Simulation summary

PBE run on cubic IrNiSi [F4̄3m, #216] finished: unit cell volume = 171.1 Å³, number of atoms in the cell = 12, volume per atom = 14.26 Å³
r2SCAN run on BaAgGe3 [I4mm] finished: unit cell volume = 230.5 Å³, number of atoms in the cell = 10, volume per atom = 23.05 Å³
PBEsol run on tetragonal AgAu₂InBi₂ [P4̄m2, #115] finished: unit cell volume = 148.1 Å³, number of atoms in the cell = 6
PBEsol run on triclinic In₄AlGaP₂As₄ [P1, #1] finished: unit cell volume (Z = 1) = 303.5 Å³
PBE run on hexagonal ordered K₀.₅Na₀.₅Au₂ [P6₃mc, #186] finished: unit cell volume = 267.8 Å³, number of atoms in the cell = 12
rev-vdW-DF2 run on rhombohedral SnSi₃S₆ [R3, #146] finished: unit cell volume (hexagonal axes) = 640.3 Å³, number of formula units Z = 3, volume per atom = 21.34 Å³
r2SCAN run on MnAgCuAl [F-43m] finished: unit cell volume (16 atoms) = 235.1 Å³
r2SCAN run on triclinic Dy₂Si₂O₇ [P1̄, #2] finished: unit cell volume = 523.2 Å³, number of formula units Z = 4, volume per atom = 11.89 Å³
r2SCANh run on orthorhombic BaTiO₃ [Cmcm, #63] finished: unit cell volume = 357.8 Å³, number of formula units Z = 4
MACE-MPA-0 (machine-learned potential) run on tetragonal RuO₂ [I4₁/amd, #141] finished: unit cell volume = 150.1 Å³, number of atoms in the cell = 12
r2SCAN+U run on LuCoO₃ perovskite [Pnma, #62] finished: unit cell volume (20 atoms) = 199.0 Å³
PBEsol run on tetragonal ordered AlP₀.₈As₀.₂ [I4̄m2, #119] finished: unit cell volume = 418.7 Å³, number of atoms in the cell = 20
PBE run on Ca3VN3 [Cmcm] finished: unit cell volume (Z = 4) = 450.0 Å³, volume per atom = 16.07 Å³
PBEsol run on monoclinic ZrTiAs₂Se₂ [C2/c, #15] finished: unit cell volume = 448.5 Å³, number of atoms in the cell = 24, volume per atom = 18.69 Å³
PET-OMat-S+D3(BJ) (machine-learned potential) run on rhombohedral Ta₂Mo₂O₁₁ [R3̄m, #166] finished: unit cell volume (hexagonal axes, 45 atoms) = 707.5 Å³
r2SCAN+rVV10 run on monoclinic ordered In₀.₅Ga₀.₅Se [Pm, #6] finished: unit cell volume (8 atoms) = 215.0 Å³
PBEsol run on NaCuZrS3 [Cmcm] finished: unit cell volume (Z = 4) = 455.0 Å³, volume per atom = 18.96 Å³
r2SCAN run on tetragonal Na₂SO₄ [I4̄, #82] finished: unit cell volume (14 atoms) = 198.1 Å³
r2SCAN+rVV10 run on tetragonal RbNaIn₂Br₈ [I4̄m2, #119] finished: unit cell volume (24 atoms) = 932.6 Å³, volume per atom = 38.86 Å³
r2SCAN+rVV10 run on xenotime-type ScAsO₄ finished: unit cell volume (24 atoms) = 274.6 Å³
r2SCAN run on LiNbO3-type LiTaO₃ finished: unit cell volume (hexagonal axes) = 315.4 Å³, number of atoms in the cell = 30
r2SCAN run on Sc4Ir5Zn [P4/mmm] finished: unit cell volume (Z = 1) = 159.2 Å³
PET-OMat-S (machine-learned potential) run on monoclinic ordered Sc₀.₆₂₅Ga₀.₃₇₅N [P2/m, #10] finished: unit cell volume = 174.9 Å³, number of atoms in the cell = 16, volume per atom = 10.93 Å³
r2SCAN+D4 run on tetragonal (CNCl)₄(CCl₄) [P4̄, #81] finished: unit cell volume = 386.9 Å³, number of formula units Z = 1